Calculated properties

At the r²SCAN+rVV10 with HSE06 band edges level, RbErO2 (0001) (R-3m) grown on Ge (111) (Fd-3m) (remark: 4f levels left out) shows a valence offset (film less substrate) of -1.00 eV and a conduction offset (film less substrate) of 3.42 eV.
According to r²SCAN+rVV10 with HSE06 band edges, GeTe (110) (Fm-3m) grown on SiO2 (01-11) (P3221) has a valence offset (film less substrate) of 4.34 eV and a conduction offset (film less substrate) of -3.25 eV.
At the r²SCAN+rVV10 with HSE06 band edges level, Zn2V2O7 (021) (C2/m) grown on CuGaS2 (110) (I-42d) shows a valence offset (film less substrate) of -2.53 eV and a conduction offset (film less substrate) of -1.26 eV.
According to r²SCAN+rVV10 with HSE06 band edges, Al2O3 (0001) (R-3c) grown on Ga2O3 (0001) (R-3c) has a valence offset (film less substrate) of -0.0660 eV and a conduction offset (film less substrate) of 3.50 eV. As measured, the interface of Ga2O3 with Al2O3 has a valence band offset of 0.86 eV (Al2O3's edge is the higher, film, sputtered Al2O3, type II, XPS) and a conduction band offset of 3.16 eV (Al2O3's edge is the higher, film, sputtered Al2O3, type II, XPS and REELS gaps).